First-principles data

Formula & Space group & Case & Theory & Electronic heat capacity coefficient γ [mJ/(mol K²)] \\
\hline
Al2 Pt1 Ru1 & P4/mmm, tetragonal & P4/mmm ordered phase, 67% dissimilar pairs & PBEsol+DMFT & 1.492 \\
Al2 Ba1 Ni1 Zn1 & I4mm, tetragonal & - & PBEsol+DMFT & 10.870 \\
1T-VS$_{2}$ & - & applied [11-20]–[0001] shear of +3.38% & PBEsol+DMFT & 9.936 \\
N2 Ta1 Ti2 V1 & P4mm, tetragonal & - & PBEsol+DMFT & 11.934 \\